DFT results

Q: What does r²SCAN+rVV10 give for HgZn2Te3 (space group Cc)?
A: The unit cell volume (Z = 4) is 722.2 Å³.

Q: What does optB88-vdW give for GeSiCSn (space group P3m1)?
A: The unit cell volume (4 atoms) is 77.10 Å³.

Task: estimate the r2SCAN result for Nb2Ge (space group Pmmn).
Answer: unit cell volume (6 atoms) 103.0 Å³

Q: What does r2SCAN give for Fe3TeO6 (space group R3)?
A: The unit cell volume (hexagonal axes) is 337.1 Å³, the number of formula units Z is 3 and the volume per atom is 11.24 Å³.

Task: estimate the r²SCAN+rVV10 result for C3H5Br5NNb (space group Pna2_1).
Answer: unit cell volume (60 atoms) 1154 Å³

Q: What does PBE give for HfAl2SrO6 (space group Imm2)?
A: The unit cell volume is 212.0 Å³ and the number of atoms in the cell is 20.

Q: What does r2SCAN give for Ga2CuPd3 (space group Ibam)?
A: The unit cell volume is 349.9 Å³ and the number of atoms in the cell is 24.

Q: What does PET-OMAD-S (machine-learned potential) give for ordered Zn0.5Mg0.5Se (space group Pmc2_1)?
A: The unit cell volume is 194.1 Å³ and the number of atoms in the cell is 8.

Q: What does r²SCAN+rVV10 give for trigonal Ge2Sb2Te5?
A: The unit cell volume (9 atoms) is 269.6 Å³.

Q: What does HSE06+D3 give for MgGe4Se2 (space group R-3m)?
A: The unit cell volume (hexagonal axes) is 473.3 Å³ and the number of formula units Z is 3.

Task: estimate the r2SCAN result for Sc3LuLa4O12 (space group P-1).
Answer: unit cell volume 273.2 Å³ and number of formula units Z 1

Q: What does MACE-MPA-0 (machine-learned potential) give for ScGaCu2S4 (space group I-42m)?
A: The unit cell volume (16 atoms) is 324.9 Å³ and the volume per atom is 20.31 Å³.

Task: estimate the mBEEF result for PdSrSi3 (space group I4mm).
Answer: unit cell volume (10 atoms) 184.1 Å³

Q: What does PET-MAD-S 1.6 (machine-learned potential) give for Cd3PbSn2S6 (space group Pm)?
A: The unit cell volume is 275.2 Å³, the number of atoms in the cell is 12 and the volume per atom is 22.93 Å³.

Q: What does HSE06 give for RhKSe2 (space group R-3m)?
A: The unit cell volume (hexagonal axes, 12 atoms) is 272.9 Å³.

Q: What does PBE give for Pb2CGe (space group R3m)?
A: The unit cell volume (hexagonal axes) is 313.9 Å³ and the number of atoms in the cell is 12.

Q: What does r2SCAN give for In3AgHf4 (space group I4/mmm)?
A: The unit cell volume (16 atoms) is 331.6 Å³.

Q: What does LAK give for GaCa2Sb (space group Amm2)?
A: The unit cell volume is 229.6 Å³, the number of formula units Z is 2 and the volume per atom is 28.70 Å³.

Q: What does PET-OMat-S (machine-learned potential) give for TaVGe (space group I4/mmm)?
A: The unit cell volume is 198.2 Å³ and the number of formula units Z is 4.

Task: estimate the vdW-DF-C09 result for SrGe2I6 (space group C2/m).
Answer: unit cell volume (Z = 2) 659.6 Å³

Task: estimate the r2SCAN result for ScY2C4S (space group Imm2).
Answer: unit cell volume 238.6 Å³ and number of formula units Z 2

Task: estimate the r2SCAN result for MnSi15N32 (space group R-3).
Answer: unit cell volume (hexagonal axes, Z = 3) 1060 Å³

Q: What does rev-vdW-DF2 give for PtTe (space group R-3m)?
A: The unit cell volume (hexagonal axes, 12 atoms) is 293.2 Å³.

Task: estimate the r2SCAN result for Eu3H (space group P63/mcm).
Answer: unit cell volume (Z = 2) 239.7 Å³ and volume per atom 29.96 Å³

Q: What does PBEsol give for InCdMoF6 (space group P312)?
A: The unit cell volume is 161.8 Å³, the number of atoms in the cell is 9 and the volume per atom is 17.98 Å³.

Task: estimate the r²SCAN+rVV10 result for La3Sb2S (space group Fddd).
Answer: unit cell volume 3026 Å³ and number of atoms in the cell 96

Q: What does PBEsol give for monoclinic BiBaO3 (space group C2/m)?
A: The unit cell volume (20 atoms) is 327.3 Å³ and the volume per atom is 16.37 Å³.

Task: estimate the PBEsol result for RhY2Si2 (space group P4/mbm).
Answer: unit cell volume (10 atoms) 186.3 Å³

Q: What does r2SCAN give for Pt5ZnGe (space group P4/mmm)?
A: The unit cell volume is 109.3 Å³ and the number of formula units Z is 1.

Q: What does MACE-MPA-0 (machine-learned potential) give for SnNiCo2 (space group P4/mmm) (remark: doubtful: it relaxed to a cell whose proportions differ from the given one's by over 8%)?
A: The unit cell volume (4 atoms) is 51.79 Å³.

Task: estimate the rev-vdW-DF2 result for WPbSe4 (space group P2/m).
Answer: unit cell volume (6 atoms) 147.5 Å³

Q: What does r2SCAN give for Li2Si2O5 (space group Ccc2)?
A: The unit cell volume is 406.1 Å³ and the number of formula units Z is 4.